[SCAN+rVV10] SmB5C in P4mm, +0.5% biaxial strain in the (001) plane: magnetic moment per atom = 0.85 Bohr magnetons per atom
[DFT-PBEsol] ordered YTiSn0.75Ge0.25 in I4mm: magnetic moment per atom = 0.05 Bohr magnetons per atom
[r²SCANh] Ba2CoReO6 in Fm-3m: magnetic moment per atom = 0.00 Bohr magnetons per atom
[DFT (r2SCAN)] ThNF in R-3m: magnetic moment per atom = 0.00 Bohr magnetons per atom
[MS-B86bl] Pd4RuTa in F-43m: magnetic moment per atom = 0.19 Bohr magnetons per atom
[DFT (r2SCAN)] HfZr2C3 in P-3m1: magnetic moment per atom = 0.00 Bohr magnetons per atom
[r²SCAN+rVV10] MgSb4Se7 in C2/m: magnetic moment per atom = 0.00 Bohr magnetons per atom
[DFT (r2SCAN)] ScZrNb4Cu3 in P4/nmm: magnetic moment per atom = 0.00 Bohr magnetons per atom
[DFT (r2SCAN)] LiRuF5 in C2/c: magnetic moment per atom = 0.00 Bohr magnetons per atom
[DFT (r2SCAN)] Zr3Sc6Y in P2_1/m: magnetic moment per atom = 0.00 Bohr magnetons per atom
[DFT (r2SCAN)] TiGe2N4 in P4_122: magnetic moment per atom = 0.00 Bohr magnetons per atom
[DFT (r2SCAN)] HfNb2S3 in P-62m: magnetic moment per atom = 0.00 Bohr magnetons per atom
[r²SCAN+rVV10] ZrZn15Sn16Sb16P16 in P1 (remark: the magnetic order is undecided): magnetic moment per atom = 0.00 Bohr magnetons per atom
[DFT (r2SCAN)] CdPo in F-43m: magnetic moment per atom = 0.00 Bohr magnetons per atom
[HSE06+D3] BeZnTe2 in I-42d: magnetic moment per atom = 0.00 Bohr magnetons per atom
[r²SCAN+rVV10] Cs2LiPuBr6 in P-3m1: magnetic moment per atom = 0.00 Bohr magnetons per atom
[DFT (r2SCAN)] Mn4N in Pm-3m, -0.8% uniaxial strain along [111]: magnetic moment per atom = 2.80 Bohr magnetons per atom; vs experiment: unstrained Mn4N (Pm-3m): saturation moment per atom 0.194 μB
[DFT (r2SCAN)] Sc4BN5 in Ama2: magnetic moment per atom = 0.00 Bohr magnetons per atom
[r²SCAN+rVV10] CeRbGeS4 in P2_1/m: magnetic moment per atom = 0.00 Bohr magnetons per atom
[DFT-PBEsol] WMnBaO6 in P312, +1% uniaxial strain along [11-20]: magnetic moment per atom = 0.33 Bohr magnetons per atom
[hybrid DFT (HSE06)] CuHg8Cd7O16 in C2/m (remark: the magnetic order is undecided): magnetic moment per atom = 0.00 Bohr magnetons per atom
[DFT (r2SCAN)] Mn13Fe3 in Amm2: magnetic moment per atom = 0.36 Bohr magnetons per atom
[hybrid DFT (HSE06)] WTi3P2O12 in R-3c: magnetic moment per atom = 0.00 Bohr magnetons per atom
[DFT (r2SCAN)] lizardite (Mg3Si2O9H4) in P31m: magnetic moment per atom = 0.00 Bohr magnetons per atom